Simulation summary

| Crystal | Symmetry | System | Method | Remark | Result | observed |
|---|---|---|---|---|---|---|
| kesterite Ag2ZnGeS4 | I-4 | (112) surface, ending in S over Ag2ZnGe, from the bulk band edges | HSE | - | E_vac − E_VBM 7.53 eV | - |
| Hf₂NH₂ | P3̄m1, trigonal | - | GGA-PBEsol | - | theoretical density 12.91 g/cm^3; decomposition energy (negative if stable) 3 meV atom⁻¹; density of states at the Fermi energy 0.30 per eV per atom | - |
| Rh₄Cu | R3̄m, rhombohedral | (011̄2) surface | r²SCAN | - | electron work function 4.93 eV | - |
| Cu₂MnAsO₆ | P1, triclinic | - | r2SCAN+U | - | VB effective density of states at 300 K 2.3e+20 per cm³; energy separation to the next valence band of the same spin 0.55 eV; magnitude of the VBM offset between spin channels 0.26 eV | - |
| NH₄ZnBP₂O₈ | P1̄, triclinic | - | r²SCAN | - | ΔE_hull 0.0 meV atom⁻¹; cohesive energy 4.83 eV per atom; theoretical density 2.68 g/cm^3 | density = 2.687 g/cm³ (triclinic, X-ray density) |
| Cs₂GeSe₄ | C2/m, monoclinic | at 300 K | r2SCAN+rVV10 | - | lattice thermal conductivity along the a axis 0.45 W/mK; κ_L along b 0.57 W/mK; κ_ph ∥ c 0.42 W/mK | - |
| CsLiCdF₄ | P2₁/m, monoclinic | - | r2SCAN + SOC | - | hole-band spin splitting 0.00 meV; linear-in-k valence-band spin-splitting parameter 0.00 eV Å; SOC-induced conduction-band spin splitting 0.00 meV; linear spin-splitting coefficient of the conduction band 0.00 eV Å | - |
| Sc₀.₂Y₁.₈Si₂O₇ | C2/m, monoclinic | disordered solid solution | HSE | - | calculated VBM–CBM gap 6.61 eV | - |
| NiGaO₃ | P1̄, triclinic | - | r2SCAN+U | - | total magnetic moment per atom 0.00 Bohr magnetons per atom | - |
| BSeF | R3m, rhombohedral | - | r2SCAN+rVV10 | - | ΔE_hull 30 meV atom⁻¹; cohesive energy 4.72 eV per atom; theoretical density 3.80 g/cm^3 | - |
| CaPd₂Sb₂ | P4/nmm, tetragonal | - | r²SCAN | metallic, and in good metals electrons carry most of the heat | Pugh's ratio B/G 6.89; longitudinal speed of sound 3.76 km/s; v_t 1.31 km/s; average acoustic velocity 1.49 km/s; Debye temperature θ_D 157 K; amorphous limit of the lattice thermal conductivity 0.44 W/mK | - |
| Hf₂FeCoPt₂Al₂ | P4̄m2, tetragonal | - | r²SCAN | - | average Bader volume of Hf 12.4 Å³; average Bader volume of Fe 15.2 Å³; average Bader volume of Co 15.3 Å³; average Bader volume of Pt 25.9 Å³; average Bader volume of Al 7.7 Å³ | - |
| CaAu | Cmcm, orthorhombic | - | PBEsol + SOC | - | bulk resistivity at room temperature 18.0 μΩ·cm | - |
| Na₂BeGeTe₄ | I4̄, tetragonal | - | r2SCAN + SOC | - | hole-band spin splitting 28 meV; linear-in-k valence-band spin-splitting parameter 0.38 eV Å; SOC-induced conduction-band spin splitting 6 meV; linear spin-splitting coefficient of the conduction band 0.11 eV Å | - |
| KCrZrS4 | Pm | - | r²SCAN | - | second-order elastic constant C44 14.7 GPa; second-order elastic constant C55 7.6 GPa; second-order elastic constant C66 36.9 GPa; second-order elastic constant C15 0.1 GPa; second-order elastic constant C25 -1.4 GPa; second-order elastic constant C35 -1.6 GPa | - |
| alpha-sodium aluminate | - | - | r²SCAN | - | heat of formation -2.79 eV per atom | NaAlO2 (Pna21): formation enthalpy = -273 kcal/mol, or -2.96 eV/atom (298 K) |